1. PtAu3 (C2/m), -1.2% biaxial strain in the (001) plane: DFT-LDA electronic DOS in a window of about ±0.2 eV centered on the Fermi energy 0.406 states/eV per atom, average Fermi velocity 7.596 10⁵ m/s
2. orthorhombic Ir3TiZr2 (Immm): r²SCAN DOS(EF) (with SOC) 0.33 per eV per atom, cohesive energy with SOC 6.82 eV per atom
3. orthorhombic Sb2Sr (Cmm2): r2SCAN+rVV10 DOS(EF) 0.21 per eV per atom
4. cubic Fe2MnV (F-43m): r²SCAN average partial charge on vanadium by Bader partitioning 0.77 e, average partial charge on manganese by Bader partitioning -0.11 e, average partial charge on iron by Bader partitioning -0.33 e
5. tetragonal Pd3Sn4Y2Zn (P-4m2): r²SCAN imaginary part of the interband dielectric function at 3 eV 13, imaginary part of the interband dielectric function at 5 eV 7.1
6. tetragonal CMnPtSc2 (P4/mmm): r²SCAN bulk modulus B0 133 GPa
7. tetragonal La2Mn3P4Rh (P-4m2), neutral rhodium on the manganese site (Rh_Mn) (site 3 of 3), 30-atom host supercell: HSE electronic DOS in a window of about ±0.4 eV centered on the Fermi energy 0.368 states/eV per atom, electron spin polarization in an energy window around EF -9.03 %, total spin magnetic moment of the cell 30.16 μB, largest local spin magnetic moment μ_spin 3.795 μB
8. monoclinic AgCu9 (C2/m), (010) face, film thickness 3.6 Å: r²SCAN electronic DOS in a window of about ±0.2 eV centered on the Fermi energy 0.394 states/eV per atom
9. monoclinic AcKO3Pd (C2/m): r²SCAN E_above_hull 0.0 meV/atom, cohesive energy 4.98 eV per atom, D_calc 6.91 g/cm³, formation enthalpy with spin-orbit coupling -2.143 eV per atom
10. thortveitite-type magnesium diarsenate, n-type carriers: r2SCAN+SOC Seebeck coefficient S at T = 900 K and doping concentration 1e+18 cm⁻³ -528 μV/K, Seebeck coefficient S at T = 900 K and doping concentration 1e+19 cm⁻³ -331 μV/K, Seebeck coefficient S at T = 900 K and doping concentration 1e+20 cm⁻³ -151 μV/K
11. triclinic Cl4NV (P-1), neutral chlorine on the nitrogen site (Cl_N), 36-atom host supercell: MVS total spin magnetic moment of the cell 1.954 μB, largest local spin magnetic moment μ_spin 1.750 μB
12. monoclinic Ba2S6ThZr (P2_1/c): r2SCAN+rVV10 computed minimum direct band gap 2.23 eV, computed band gap with SOC 2.12 eV
13. orthorhombic Sc4Y3 (Immm): r²SCAN average partial charge on yttrium by Bader partitioning 0.48 e, average partial charge on scandium by Bader partitioning -0.36 e
14. orthorhombic Ir2Mg5Y (Immm): r²SCAN 4d-projected local density of states at the Fermi level per eV per yttrium atom 0.59, 5d-projected local density of states at the Fermi level per eV per iridium atom 0.31
15. orthorhombic Fr2NiS4V (Fddd): r2SCAN+rVV10 a-axis hole mass mh,a 1.8 m_0, hole mass along the b-axis 7.5 m_0, c-axis hole mass mh,c 21 m_0
16. monoclinic Br6InK3Na2 (C2/m): r2SCAN+rVV10 E_above_hull 33 meV/atom, cohesive energy 3.06 eV per atom, D_calc 3.28 g/cm³